GeO4Si (I-4, tetragonal) by DFT-r2SCAN -> unit cell volume 184.0 Å³, number of atoms in the cell 12
F6KTi2 (Fm-3m, cubic) by r²SCAN+U -> volume of the conventional unit cell (36 atoms) 545.4 Å³, volume per atom 15.15 Å³
B2Ni2Ta (I4/mmm, tetragonal) by DFT-r2SCAN -> unit cell volume (10 atoms) 95.80 Å³
Co2Li3N6YZr2 (Cm, monoclinic) by DFT-r2SCAN -> unit cell volume (Z = 2) 311.4 Å³
HoPt2Si2 (P4/nmm, tetragonal) by DFT-r2SCAN -> unit cell volume 169.9 Å³, number of formula units Z 2
Mn2Fe3F15 (C2) by r²SCAN+U -> unit cell volume 1016 Å³, number of formula units Z 4
Mo2U (Cmcm, orthorhombic) by DFT-PBEsol -> unit cell volume 428.6 Å³, number of formula units Z 8
In2Al3P3Sb2 (R3m) by PET-OMAD-S (machine-learned potential) -> cell volume (hexagonal axes) 766.1 Å³, number of atoms in the cell 30
C2SSeY4 (P-6m2, hexagonal) by DFT-r2SCAN -> conventional cell volume 158.2 Å³, number of formula units Z 1
C15H23AlSi (P-1, triclinic) by r²SCAN+rVV10 -> volume of the unit cell (Z = 2) 735.2 Å³
Ge2N4Zr (P-3m1, trigonal) by r²SCAN+rVV10 -> volume of the unit cell 83.93 Å³, number of formula units Z 1
Nb2W2Se7Te (Cm) by PBE+D3(BJ) -> conventional cell volume (24 atoms) 503.4 Å³, volume per atom 20.97 Å³